Computed values

compound	space group	functional	result
In2Al3P4As	Imm2	PET-OMat-S (machine-learned potential)	unit cell volume (20 atoms) 467.4 Å³
K₂AgCuTe₂	P6̄m2	mBEEF	unit cell volume (6 atoms) 185.2 Å³
beta-K3AlF6	I4/m	r2SCAN meta-GGA	unit cell volume 1515 Å³; number of atoms in the cell 100
Ti₃Se₄	C2/m	PET-MAD-S 1.6 (machine-learned potential)	unit cell volume 275.8 Å³; number of atoms in the cell 14
SrAg2GaGe	I4mm	DFT (PBEsol)	cell volume V (Z = 2) 209.8 Å³; volume per atom 20.98 Å³
CuAgS₂C₂O₆F₆	R3	r2SCAN+D3(BJ)	cell volume (hexagonal axes) 715.8 Å³; number of formula units Z 3
La₂NBr₂F	Ibam	HSE06 hybrid DFT	volume of the conventional unit cell (Z = 4) 537.4 Å³
V₂NiRh₉	P4/mmm	r2SCAN meta-GGA	unit cell volume 159.8 Å³; number of formula units Z 1
Hf₃NiSi₄	Pm	PET-OMat-S (machine-learned potential)	cell volume (Z = 1) 130.1 Å³; volume per atom 16.27 Å³
HfMoS₅	I4mm	DFT (PBE)	volume of the conventional unit cell 484.2 Å³; number of atoms in the cell 14
Au7Sn5	P-1	r2SCAN meta-GGA	volume of the unit cell 266.0 Å³; number of formula units Z 1
Bi₃Ni₃S₈	R3̄m	DFT (PBE)	unit cell volume (hexagonal axes) 891.9 Å³; number of atoms in the cell 42; volume per atom 21.24 Å³
InGaBi₂	P4̄m2	optB86b-vdW	volume of the conventional unit cell 142.5 Å³; number of formula units Z 1; volume per atom 35.63 Å³
PtSn₂V₂S₁₀	P3̄m1	rev-vdW-DF2	volume of the conventional unit cell 299.7 Å³; number of formula units Z 1; volume per atom 19.98 Å³
YTaO₄	P4̄m2	MACE-MPA-0 (machine-learned potential)	volume of the conventional unit cell 70.06 Å³; number of formula units Z 1
TiIrZn₂	Pmmn	r2SCAN meta-GGA	cell volume V 113.9 Å³; number of atoms in the cell 8
Co₃PtN	Pm3̄m	TPSS	volume of the conventional unit cell 54.10 Å³; number of formula units Z 1
RuTi₂O₆	P312	r2SCAN meta-GGA	unit cell volume (Z = 1) 93.00 Å³; volume per atom 10.33 Å³
TaWGe₄	Cmmm	DFT (PBEsol)	volume of the conventional unit cell 184.7 Å³; number of formula units Z 2
SrLaPSe	R3m	r2SCAN+rVV10	conventional cell volume (hexagonal axes) 350.5 Å³; number of formula units Z 3
CdInAsTe	Pmn2₁	r2SCAN meta-GGA	cell volume V 253.1 Å³; number of atoms in the cell 8; volume per atom 31.64 Å³
Dy₂ZnS₄	Pnma	r2SCAN meta-GGA	unit cell volume (28 atoms) 669.8 Å³; volume per atom 23.92 Å³
ScAlN₂	Pmmn	DFT (PBEsol)	volume of the conventional unit cell 78.53 Å³; number of formula units Z 2
CuMnCl₄	P2₁/c	r2SCAN+rVV10	conventional cell volume 250.6 Å³; number of atoms in the cell 12